Calculated properties

At the r2SCAN level, Cd3MgSeTe3 (Pmm2, No. 25) shows a lowest zone-centre optic mode frequency (negative when imaginary) of 33.95 cm^-1, an isotropic average of the lattice thermal conductivity tensor at 300 K of 4.358 W/(m K) and a mean phonon thermal conductivity κ_ph at 300 K, excluding phonon-isotope scattering of 4.428 W/(m K).

At the PET-OMat-S (machine-learned potential) level, dicobalt silicide (Co2Si) (Fm-3m, No. 225) (biaxial ε_∥ = +1%, (001) plane) shows a lowest zone-centre optic mode frequency (negative when imaginary) of 227.0 cm^-1.